First-principles data

compound; symmetry; theory; result
tetragonal CdSnTe2; #99; rev-vdW-DF2; "unit cell volume 125.4 Å³; number of formula units Z 1; volume per atom 31.35 Å³"
zinc blende copper monobromide; -; HSEsol; "unit cell volume (Z = 4) 177.9 Å³; volume per atom 22.24 Å³"